At the r²SCAN+U level, F₁₂K₂Ni₃Tl (R3̄m, No. 166) shows an electrons per atom (filled shells, K 3p) of 6.0, a band centre from the Fermi level (filled shells, K 3p) of -11.67 eV, an electrons per atom (filled shells, Tl 6s) of 0.7, a band centre from the Fermi level (filled shells, Tl 6s) of -6.12 eV, an electrons per atom (filled shells, Tl 6p) of 0.5 and a band centre from the Fermi level (filled shells, Tl 6p) of -4.05 eV.
According to r2SCAN meta-GGA, Ag3GeF9 (C2/c) has an electrons per atom (filled shells, F 2p) of 5.6 and a band centre from the valence band top (filled shells, F 2p) of -4.04 eV.
At the r2SCAN meta-GGA level, Al₆B₅F₃O₁₅ (P6₃/m, No. 176) shows an electrons per atom (filled shells, Al 3p) of 0.7, a band centre from the valence band top (filled shells, Al 3p) of -4.28 eV, an electrons per atom (filled shells, B 2p) of 1.0, a band centre from the valence band top (filled shells, B 2p) of -4.36 eV, an electrons per atom (filled shells, O 2p) of 5.0 and a band centre from the valence band top (filled shells, O 2p) of -2.88 eV.
According to r²SCAN+rVV10, AgSb₂Sr (Pnma, No. 62) has an electrons per atom (filled shells, Ag 4d) of 9.8, a band centre from the Fermi level (filled shells, Ag 4d) of -4.78 eV, an electrons per atom (filled shells, Sb 5s) of 1.8, a band centre from the Fermi level (filled shells, Sb 5s) of -9.00 eV, an electrons per atom (filled shells, Sb 5p) of 3.9 and a band centre from the Fermi level (filled shells, Sb 5p) of -2.19 eV.
According to r²SCAN+U, Cs2InNpBr6 (Pmmn) has an electrons per atom (filled shells, Cs 5p) of 6.0, a band centre from the valence band top (filled shells, Cs 5p) of -8.59 eV, an electrons per atom (filled shells, In 5s) of 1.9, a band centre from the valence band top (filled shells, In 5s) of -2.81 eV, an electrons per atom (filled shells, In 5p) of 0.8 and an electrons per atom (filled shells, Np 6d) of 1.8.
According to r2SCAN meta-GGA, As₂PdZr₂ (P6₃/mmc, No. 194) has an electrons per atom (filled shells, Zr 4d) of 3.1, a band centre from the Fermi level (filled shells, Zr 4d) of -2.89 eV, an electrons per atom (filled shells, Pd 4d) of 9.1, a band centre from the Fermi level (filled shells, Pd 4d) of -4.40 eV, an electrons per atom (filled shells, As 4s) of 1.5 and a band centre from the Fermi level (filled shells, As 4s) of -12.30 eV.
According to r2SCAN meta-GGA, Ge₂La₂Tl (P4/mbm, No. 127) has an electrons per atom (filled shells, Tl 6p) of 1.7, a band centre from the Fermi level (filled shells, Tl 6p) of -2.13 eV, an electrons per atom (filled shells, Ge 4s) of 1.4, a band centre from the Fermi level (filled shells, Ge 4s) of -8.10 eV, an electrons per atom (filled shells, Ge 4p) of 2.8 and a band centre from the Fermi level (filled shells, Ge 4p) of -2.10 eV.
At the r2SCAN meta-GGA level, Mn₅MoTi₄ (P4/mmm, No. 123) shows an electrons per atom (filled shells, Ti 3d) of 3.0, a band centre from the Fermi level (filled shells, Ti 3d) of -1.79 eV, an electrons per atom (filled shells, Mo 4d) of 5.3, a band centre from the Fermi level (filled shells, Mo 4d) of -3.13 eV, an electrons per atom (filled shells, Mn 3d) of 5.9 and a band centre from the Fermi level (filled shells, Mn 3d) of -1.80 eV.
According to r2SCAN meta-GGA, CrIrGa2 (Fm-3m) has an electrons per atom (filled shells, Ga 4p) of 2.2 and a band centre from the Fermi level (filled shells, Ga 4p) of -4.89 eV.
According to r2SCAN meta-GGA, AuGeSm (P6₃mc, No. 186) has an electrons per atom (filled shells, Ge 4p) of 3.2 and a band centre from the Fermi level (filled shells, Ge 4p) of -3.20 eV.
According to r²SCAN+rVV10, V2TeSe3 (Pm) has an electrons per atom (filled shells, Se 4p) of 4.4 and a band centre from the Fermi level (filled shells, Se 4p) of -3.22 eV.
At the r²SCAN+rVV10 level, BiLi₂NpTe₄ (P2/m, No. 10) shows an electrons per atom (filled shells, Te 5s) of 1.8, a band centre from the valence band top (filled shells, Te 5s) of -10.67 eV, an electrons per atom (filled shells, Te 5p) of 4.6 and a band centre from the valence band top (filled shells, Te 5p) of -2.25 eV.